When La1 O1 Sc1 Y2 (space group #123) is calculated with DFT (r2SCAN), the mean atomic volume is 24.5 Å^3/atom.
When Zr6AuIn (space group F4132) is calculated with DFT (r2SCAN), the mean atomic volume is 21.6 Å^3/atom.